Simulation summary

| Compound | Symmetry | Method | Result |
|---|---|---|---|
| calcium magnesium hafnium phosphide (CaMgHf2P4) | P4/mmm | r²SCAN | unit cell volume 154.5 Å³; number of atoms in the cell 8; volume per atom 19.31 Å³ |
| Ti2Ta2NbRu5 | P4/mmm | r²SCAN | unit cell volume (10 atoms) 153.1 Å³ |
| Dy2MgSn2 intermetallic | P4/mbm | r²SCAN | unit cell volume 261.4 Å³; number of formula units Z 2 |
| Y4MgAg3 | Im-3m | GGA-PBEsol | unit cell volume 378.9 Å³; number of atoms in the cell 16 |